Simulation summary

| compound | space group | theory | result |
|---|---|---|---|
| C12H17N3O7 | P-1 | r²SCAN+rVV10 | unit-cell volume (Z = 2) 676.3 Å³ |
| MgZrN<sub>2</sub> | R-3m | PET-MAD-S 1.6 (machine-learned potential) | unit cell volume (hexagonal axes) 137.6 Å³; number of atoms in the cell 12 |
| Cr<sub>6</sub>BC<sub>3</sub> | Amm2 | DFT-PBE | volume of the conventional unit cell (Z = 2) 181.4 Å³ |
| GaAs | - | DFT-PBE | unit cell volume 189.9 Å³; number of formula units Z 4; volume per atom 23.74 Å³ |